Calculated properties

| formula | space group | case | functional | cubic-to-harmonic force ratio in percent at classical thermal displacements | percentage of the inverse lifetime of heat-carrying phonons due to four-phonon collisions | percentage of lattice thermal conductivity from wave-like tunnelling |
|---|---|---|---|---|---|---|
| In2SeS2 | I41md | at a temperature of 300 K | r²SCAN+rVV10 | 20 | 29 | 7 |
| D022 niobium trialuminide | I4/mmm | at a temperature of 300 K | DFT-r2SCAN | 11 | 11 | 0.00 |
| tetragonal platinum monosulfide | - | at a temperature of 300 K | DFT-r2SCAN | 13 | 9 | 0.00 |
| Zr2Pt2AlSb | I-42d | at a temperature of 600 K | DFT-r2SCAN | 18 | 6 | 5 |
| disodium disilicate | P21/c | at a temperature of 300 K | DFT-r2SCAN | 14 | 11 | 15 |
| ScMoO4 | Pbcn | at a temperature of 300 K | r²SCAN+U | 15 | 3 | 10 |
| gold monosulfide | C2/m | at a temperature of 300 K | r²SCAN+rVV10 | 18 | 12 | 0.00 |
| Ba2ZnSc(BO3)3 | P-1 | at a temperature of 600 K | DFT-r2SCAN | 20 | 16 | 34 |
| Ba2MgZrSe5 | Cmc21 | at a temperature of 300 K | r²SCAN+rVV10 | 21 | 9 | 19 |
| CaMoN3 | C2/m | at 300 K | DFT-r2SCAN | 15 | 8 | 4 |
| La3CuO2S3 | Pnma | at a temperature of 300 K | DFT-r2SCAN | 16 | 7 | 9 |
| BaMnBiF | P4/nmm | at 300 K | r²SCAN+rVV10 | 22 | 8 | 2 |